r²SCAN+U predicts that A-type Ce2O3 has an electron density of states mass of 6.2 m_e, an effective density of conduction states at 300 K of 3.9e+20 per cm³, a distance to the next conduction band of its spin of 0.48 eV, a hole mass of 43 m_e, a hole density of states mass of 38 m_e and an effective density of valence states at 300 K of 5.8e+21 per cm³.
r2SCAN meta-GGA predicts that RbNaNpO4 (I4mm) has an electron density of states mass of 7.4 m_e, an effective density of conduction states at 300 K of 5e+20 per cm³, a distance to the next conduction band of its spin of 0.00 eV, a hole density of states mass of 42 m_e, an effective density of valence states at 300 K of 6.8e+21 per cm³ and a distance to the next valence band of its spin of 0.53 eV.
r²SCAN+rVV10 gives CsPmCdTe3 (Cmcm) an electron density of states mass of 0.82 m_e, an effective density of conduction states at 300 K of 1.9e+19 per cm³, a distance to the next conduction band of 0.14 eV, a hole mass of 0.50 m_e, a hole density of states mass of 0.76 m_e and an effective density of valence states at 300 K of 1.7e+19 per cm³.
r2SCAN meta-GGA gives KScP2O7 (P21/c) an electron density of states mass of 19 m_e, an effective density of conduction states at 300 K of 2.1e+21 per cm³, a distance to the next conduction band of 0.00 eV, a hole mass of 6.3 m_e, a hole density of states mass of 5.8 m_e and an effective density of valence states at 300 K of 3.5e+20 per cm³.
r²SCAN+U predicts that Fe2Nb2O7 (C2/m) has an electron density of states mass of 2.4 m_e, an effective density of conduction states at 300 K of 9.2e+19 per cm³, a distance to the next conduction band of its spin of 0.18 eV, a hole mass of 15 m_e, a hole density of states mass of 13 m_e and an effective density of valence states at 300 K of 1.2e+21 per cm³.
r²SCAN+rVV10 predicts that CsY5S8 (C2/m) has an electron density of states mass of 1.0 m_e, an effective density of conduction states at 300 K of 2.5e+19 per cm³, a distance to the next conduction band of 0.35 eV, a hole mass of 1.7 m_e, a hole density of states mass of 3.0 m_e and an effective density of valence states at 300 K of 1.3e+20 per cm³.
r²SCAN+rVV10 predicts that TlGdMnSe3 (Cmcm) has an electron density of states mass of 6.0 m_e, an effective density of conduction states at 300 K of 3.7e+20 per cm³, a distance to the next conduction band of its spin of 0.00 eV, a hole mass of 1.0 m_e, a hole density of states mass of 1.9 m_e and an effective density of valence states at 300 K of 6.4e+19 per cm³.
r2SCAN meta-GGA gives K4MgU3O12 (Im-3m) an electron density of states mass of 17 m_e, an effective density of conduction states at 300 K of 1.7e+21 per cm³, a distance to the next conduction band of 0.00 eV, a hole mass of 16 m_e, a hole density of states mass of 34 m_e and an effective density of valence states at 300 K of 5e+21 per cm³.
r²SCAN+U+rVV10 predicts that CsPbMnCl6 (P1) has an electron density of states mass of 3.0 m_e, an effective density of conduction states at 300 K of 1.3e+20 per cm³, a distance to the next conduction band of its spin of 3.00 eV, a distance to the conduction bottom of the other spin of 2.42 eV, a hole mass of 2.8 m_e and a hole density of states mass of 4.6 m_e.
r²SCAN+rVV10 gives KTlRuO4 (P-1) an electron density of states mass of 11 m_e, an effective density of conduction states at 300 K of 9.6e+20 per cm³, a distance to the next conduction band of its spin of 0.11 eV, a hole mass of 9.8 m_e, a hole density of states mass of 14 m_e and an effective density of valence states at 300 K of 1.4e+21 per cm³.
r²SCAN+rVV10 gives K2SrThSe4 (P2/m) an electron density of states mass of 1.0 m_e, an effective density of conduction states at 300 K of 2.5e+19 per cm³, a distance to the next conduction band of 0.79 eV, a hole mass of 1.1 m_e, a hole density of states mass of 1.7 m_e and an effective density of valence states at 300 K of 5.3e+19 per cm³.
r2SCAN meta-GGA gives K2S2O6 (P321) an electron density of states mass of 2.6 m_e, an effective density of conduction states at 300 K of 1e+20 per cm³, a distance to the next conduction band of 0.09 eV, a hole mass of 3.1 m_e, a hole density of states mass of 9.9 m_e and an effective density of valence states at 300 K of 7.8e+20 per cm³.